Simulation summary

CsAg7S4 (P4/n)
functional: r²SCAN
ΔE_hull: 6 meV atom⁻¹
cohesive energy per atom: 3.04 eV per atom
calculated density: 6.35 g cm⁻³

Pmc21 ScAlN2(010) [wurtzite (10-10)] on R-3c CaCO3(10-14), fit 2
functional: r²SCAN+rVV10 with HSE06 band edges
E_v(ScAlN2) - E_v(CaCO3): 1.85 eV
E_c(ScAlN2) - E_c(CaCO3): -1.07 eV

NiPt2Cu (I4/mmm)
functional: r²SCAN+SOC
MAE per unit volume: -3.46 MJ/m³
E_MAE: -1.2 meV per magnetic atom
spin part of the magnetisation: 0.36 T

SrThBr6 (Pmma)
functional: r²SCAN+rVV10
formation energy per atom: -2.1 eV per atom

dirhodium phosphide (100) on top of cubic tantalum nitride (100)
functional: r²SCAN+rVV10
ideal work of separation: 3.76 J/m²
closest atomic contact across the interface: 2.29 Å
work function of Rh2P minus that of TaN: 1.48 eV

Sm2Cu(SO4)2(TeO3)2 (P-1)
functional: r²SCAN
remark: 4f levels left out
calculated E_gap: 1.7 eV

Mg4Pd2InGa (P-6m2)
functional: r²SCAN
reflectance at a wavelength of 450 nm: 51 %
reflectance at a wavelength of 550 nm: 58 %
reflectance at a wavelength of 633 nm: 61 %
reflectance at a wavelength of 650 nm: 61 %

Pt2Ge3 (Pnma), neutral Pt monovacancy, 4c site (0.01, 0.25, 0.2), under Pt-rich conditions
functional: r²SCAN
energy of formation: 2.4 eV

Sr2PO3N (Pnma), substitutional F on the O site, Wyckoff 4c, x = 0.5, y = 0.25, z = 0.57
functional: r²SCAN with HSE06 band edges
zero-phonon line for hole capture in charge state -1: 2.86 eV
Franck-Condon shift d_FC for capture of a hole by a center of charge -1: 1.44 eV
mean phonon energy ħω for hole capture at q = -1: 70 meV
lower bound on the HR factor for hole capture at charge -1: 20.7
classical activation barrier to radiationless hole capture at a centre of charge -1: 0.35 eV
peak emission energy E_em for hole capture at charge -1 (if radiative): 1.42 eV

LiSr2CeSe4 (P2/m)
functional: r²SCAN+rVV10
electron effective mass along [101]: 0.38 mₑ
electron mass parallel to the b-axis: 0.44 mₑ
electron effective mass along [10−1]: 3.2 mₑ

GeAs2Te4 (R-3m)
functional: r²SCAN+rVV10
formation energy per atom: 0.0 eV per atom

Zr2Fe3Sn (P63/mmc)
functional: r²SCAN
V/N: 16 Å³/atom

ScMn6GaSn5 (P-6m2)
functional: r²SCAN
DOS at E_F: 0.61 per eV per atom

C13H15CuN3O5 (Pc)
functional: r²SCAN+rVV10
46 component of the elastic stiffness tensor in Voigt notation: 0.3 GPa

Cu3Ag2Au3 (Immm)
functional: r²SCAN
DOS at E_F: 0.27 per eV per atom

Be2PN3 (Cmc21)
functional: AFQMC on cohesion (with the RPA's size correction)
atomisation energy per atom calculated with AFQMC: 5.368 eV per atom
fraction of the cohesive energy due to electron correlation: 37 %

ZnGa3As4 (I-42m), spin-orbit: if heavy
functional: r²SCAN
300 K resistivity of 8-nm-wide square nanowires from r2SCAN, corrected for spin-orbit interaction where applicable: 56.4 uOhm cm

CaBiBS4 (C2/m)
functional: r²SCAN and r²SCAN+rVV10
highest polar LO phonon frequency: 917 cm-1

Li6FeO4 (P42/nmc)
functional: r²SCAN+U
V_zz at the Fe nucleus: -14.0 ×10²¹ V/m²
(V_xx − V_yy)/V_zz at the Fe site: 0.80
V_zz at the O nucleus: -1.66 ×10²¹ V/m²
(V_xx − V_yy)/V_zz at the O site: 0.90
magnitude of C_Q(O): 1.03 MHz
maximum oxygen nuclear quadrupole resonance (NQR) frequency: 0.276 MHz

Rb2Sn2S5 (C2/c)
functional: r²SCAN+rVV10
V_zz at the Rb nucleus: -2.86 ×10²¹ V/m²
(V_xx − V_yy)/V_zz at the Rb site: 0.75
magnitude of C_Q(Rb): 9.23 MHz
maximum rubidium nuclear quadrupole resonance (NQR) frequency: 5.03 MHz
V_zz at the Sn nucleus: -6.20 ×10²¹ V/m²
(V_xx − V_yy)/V_zz at the Sn site: 0.30

KMgTiCl6 (C2/c), at 300 K
functional: r²SCAN+U+rVV10
median mean free path (MFP) of heat-conducting phonons: 5.6 nm
median v_g (heat carriers): 2.0 km s⁻¹
median relaxation time of heat-carrying phonons: 2.9 ps

Sc2InN3 (Immm), +3% uniaxial strain along [100], other dimensions held
functional: HSE06
calculated smallest direct gap: 2.877 eV

beta-Si3N4
functional: r²SCAN
Si-projected mean phonon frequency: 541 cm-1
N-projected mean phonon frequency: 688 cm-1

Cu2GaBS4 (I-4)
functional: r²SCAN
calculated density: 4.29 g cm⁻³
E_compound − E_competing phases: 9 meV atom⁻¹
cohesive energy per atom: 4.15 eV per atom